Calculated properties

formula  symmetry  method  result
Ba2Ni2Ga3  C2/m, no. 12  r²SCAN  unscreened plasma energy of free electrons 3.30 eV; least unscreened plasma energy over polarisations 2.75 eV; lowest plasmon 11.05 eV; plasmonic quality −ε1/ε2 at 633 nm 0.01; sunlight absorbed by an opaque piece 45 %; daylight through a 10 nm film 29 %
YPtZn  P-62m, no. 189  r²SCAN  unscreened plasma energy of free electrons 3.87 eV; least unscreened plasma energy over polarisations 3.25 eV; lowest plasmon 13.11 eV; plasmonic quality −ε1/ε2 at 633 nm 0.37; sunlight absorbed by an opaque piece 39 %; daylight through a 10 nm film 34 %
SrPt3Si2  P6_3/mmc, no. 194  r²SCAN  unscreened plasma energy of free electrons 5.58 eV; least unscreened plasma energy over polarisations 1.40 eV; lowest plasmon 15.98 eV; plasmonic quality −ε1/ε2 at 633 nm 0.10; sunlight absorbed by an opaque piece 40 %
Sn4Bi  R-3m, no. 166  r2SCAN+rVV10  unscreened plasma energy of free electrons 9.61 eV; least unscreened plasma energy over polarisations 8.91 eV; lowest plasmon 13.63 eV; plasmonic quality −ε1/ε2 at 633 nm 1.2; sunlight absorbed by an opaque piece 14 %; daylight through a 10 nm film 10 %
Y2Ni2Ir  C2/c  r²SCAN  unscreened plasma energy of free electrons 2.44 eV; least unscreened plasma energy over polarisations 2.07 eV; lowest plasmon 11.82 eV; sunlight absorbed by an opaque piece 41 %; daylight through a 10 nm film 20 %; width of hyperbolic range 0.00 eV
LaPt4In  Cmmm, no. 65  r²SCAN  unscreened plasma energy of free electrons 4.37 eV; least unscreened plasma energy over polarisations 4.20 eV; lowest plasmon 11.44 eV; plasmonic quality −ε1/ε2 at 633 nm 0.22; sunlight absorbed by an opaque piece 38 %; daylight through a 10 nm film 23 %
SrAu3Be  P4/nmm, no. 129  r²SCAN  unscreened plasma energy of free electrons 5.50 eV; least unscreened plasma energy over polarisations 4.77 eV; plasmonic quality −ε1/ε2 at 633 nm 0.50; sunlight absorbed by an opaque piece 35 %; daylight through a 10 nm film 26 %; width of hyperbolic range 0.00 eV
Mg3PtAg2  P-3m1, no. 164  r²SCAN  unscreened plasma energy of free electrons 7.24 eV; least unscreened plasma energy over polarisations 7.12 eV; plasmonic quality −ε1/ε2 at 633 nm 1.2; sunlight absorbed by an opaque piece 19 %; daylight through a 10 nm film 32 %; width of hyperbolic range 0.00 eV
Sc2Fe3Ir  P6_3/mmc, no. 194  r²SCAN  unscreened plasma energy of free electrons 2.65 eV; least unscreened plasma energy over polarisations 2.35 eV; lowest plasmon 8.87 eV; plasmonic quality −ε1/ε2 at 633 nm 0.32; sunlight absorbed by an opaque piece 40 %; daylight through a 10 nm film 26 %
BaLaMn2O5  P4/mmm, no. 123  r2SCAN+U  unscreened plasma energy of free electrons 2.63 eV; least unscreened plasma energy over polarisations 0.02 eV; lowest plasmon 1.48 eV; interband onset 2.92 eV; width of clear window above plasmon 1.43 eV; sunlight absorbed by an opaque piece 73 %
Y6N3SeS2  C2/m, no. 12  r²SCAN  unscreened plasma energy of free electrons 4.03 eV; least unscreened plasma energy over polarisations 3.35 eV; lowest plasmon 2.26 eV; width of clear window above plasmon 0.00 eV; plasmonic quality −ε1/ε2 at 633 nm 0.43; sunlight absorbed by an opaque piece 56 %
LaPd2SnSb  P4/nmm, no. 129  r²SCAN  unscreened plasma energy of free electrons 4.49 eV; least unscreened plasma energy over polarisations 3.85 eV; lowest plasmon 12.70 eV; plasmonic quality −ε1/ε2 at 633 nm 0.02; sunlight absorbed by an opaque piece 45 %; daylight through a 10 nm film 35 %